Computed values

MnFePd₄ (space group Cmmm)
functional: r²SCAN
ΔHf: -0.27 eV per atom

ZrTaGe2Sb2 (space group P4mm)
functional: r²SCAN
4d orbital population per Zr atom (occupied states): 3.3
normalized first moment of the occupied Zr 4d projected density of states about EF: -2.24 eV
5d orbital population per Ta atom (occupied states): 4.2
normalized first moment of the occupied Ta 5d projected density of states about EF: -2.62 eV
4s orbital population per Ge atom (occupied states): 1.3
normalized first moment of the occupied Ge 4s projected density of states about EF: -8.90 eV

AgBi₃Te₅ (space group C2/m), tellurium monovacancy, 4i, frac. coords. 0.34 0 0.76, growth conditions minimizing the defect's E_form
functional: r²SCAN+rVV10 with HSE06 band edges
remark: further charges may be stable
defect formation enthalpy with the Fermi energy at midgap: 1.41 eV

TiO₂-TeO₂ glass (42 mol% TiO₂, balance TeO₂)
functional: r²SCAN
remark: a learned potential made the glass
low-frequency dielectric constant: 23.079

La₂AlSi₃ (space group Imm2)
functional: r²SCAN
Si–Si nearest-neighbor distance: 2.35 Å
shortest Al–Si distance: 2.43 Å
shortest La–Si distance: 3.12 Å

Cs2YScSe4 (space group P-3m1)
functional: r²SCAN+rVV10
effective hole mass parallel to the ab plane: 0.58 mₑ
hole eff. mass (c direction): 34 mₑ

Ca5(BO3)3F (space group Cm), (11-1) surface, ending in Ca2OF over O, from the bulk band edges
functional: HSE
VBM depth below vacuum: 6.01 eV

(123̄2) BaSr₃In₆Ga₂Ge₁₅ surface (space group R3)
functional: r²SCAN
surface energy per unit area: 0.68 J m⁻²

calcium pentafluoroaluminate (space group Immm)
functional: r²SCAN
stiffness coefficient c11: 198 GPa
stiffness coefficient c12: 77.2 GPa
stiffness coefficient c13: 18.4 GPa
stiffness coefficient c22: 133 GPa
stiffness coefficient c23: 16.4 GPa
stiffness coefficient c33: 278 GPa

CaY3Ru (space group C2/m)
functional: r²SCAN
shortest Y–Ru distance: 2.76 Å
Ca–Ca nearest-neighbor distance: 3.45 Å

strontium orthogermanate (space group Fddd), native germanium interstitial
functional: r²SCAN with HSE06 band edges
remark: further charges may be stable
transition level (4+/2+) above Ev: 1.44 eV
transition level (4+/2+) below Ec: 3.79 eV
transition level (2+/0) above Ev: 3.17 eV
transition level (2+/0) below Ec: 2.07 eV

PaTa6Cl18 (space group R-3)
functional: r²SCAN+rVV10
stiffness coefficient c11: 38.3 GPa
stiffness coefficient c12: 5.2 GPa
stiffness coefficient c13: 12.4 GPa
stiffness coefficient c33: 46.3 GPa
stiffness coefficient c44: 18.1 GPa
stiffness coefficient c14: -6.1 GPa

LaPd₄Ga₈ (space group I4/mmm)
functional: r²SCAN
reflectance at 450 nm: 55 %
reflectance at 550 nm: 62 %
reflectance at 633 nm: 62 %
reflectance at 650 nm: 62 %

Ta5Ga3 (space group I4/mcm)
functional: r²SCAN
S11 + S12 at 0 K: 2.35 1/TPa
compliance coefficient S13 (0 K): -0.76 1/TPa
compliance coefficient S33 (0 K): 3.53 1/TPa

Zr₂TiRu₅B₂ (space group P4/mbm)
functional: r²SCAN
CIELAB lightness L*: 78
CIE a*: -1
b*: -2
chroma in the CIE L*a*b* colour space: 2

Rh₃SnB (space group P4/mbm)
functional: r²SCAN
electric field gradient (EFG) Vzz at tin nuclei: 20.1 ×10²¹ V/m²
quadrupole asymmetry parameter for tin: 0.16
electric field gradient (EFG) Vzz at boron nuclei: 0.26 ×10²¹ V/m²
quadrupole asymmetry parameter for boron: 0.00
abs(CQ) for B: 0.251 MHz
highest-frequency B NQR line: 0.126 MHz

Ca₂Pt₂ZnSn₃ (space group Cm)
functional: r²SCAN
unscreened plasma frequency: 4.02 eV
Fermi-surface rms average of vF: 6.79 ×10⁵ m/s
product of resistivity and mean free path: 22.4 ×10⁻¹⁶ Ω m²
lowest Drude plasma frequency: 3.37 eV
maximum Drude plasma frequency: 4.91 eV
ρλ along the most favorable axis: 15.3 ×10⁻¹⁶ Ω m²

BaPdO₂ (space group Cmcm)
functional: r²SCAN
E_above_hull: 21 meV atom⁻¹
atomisation energy per atom: 4.76 eV per atom
crystal density: 6.02 g cm⁻³

bismuth oxysulphide (space group P3̄m1), (0001) biaxial strain, ε = +1%
functional: AM05
remark: without LO-TO splitting
ω_max(Γ): 386 cm⁻¹

infinite-layer SrFeO2 (space group P4/mmm)
functional: r²SCAN+U
strontium phonon band centre: 142 cm⁻¹
iron phonon band centre: 220 cm⁻¹
oxygen phonon band centre: 352 cm⁻¹

Ba2Au (space group R-3m), on the lattice of Ba2Pt
functional: HSE
computed band-gap energy: 0.00 eV

ErNi₃Al₉ (space group R32)
functional: r²SCAN
CIELAB lightness L*: 77
CIE a*: 0.00
b*: -4
chroma in the CIE L*a*b* colour space: 4

Mg₄Te₃S (space group Pmm2)
functional: r²SCAN and r²SCAN+rVV10
high-frequency relative permittivity: 4.78
ionic contribution to the dielectric constant: 2.44
refractive index: 2.19
birefringence magnitude: 0.003
reflectivity below the band gap: 0.139
electronic contribution to the polarizability: 32.2 Å³ per formula unit

CaCuMg₁₄O₁₆ (space group Pmmm)
functional: r²SCAN
root-mean-square displacement of calcium atoms along a at 298 K: 0.052 Å
r.m.s. amplitude of vibration of calcium parallel to the b axis at 298 K: 0.062 Å
square root of the c-axis mean-square displacement (MSD) of Ca at 298 K: 0.060 Å
root-mean-square displacement of copper atoms along a at 298 K: 0.067 Å
r.m.s. amplitude of vibration of copper parallel to the b axis at 298 K: 0.054 Å
square root of the c-axis mean-square displacement (MSD) of Cu at 298 K: 0.072 Å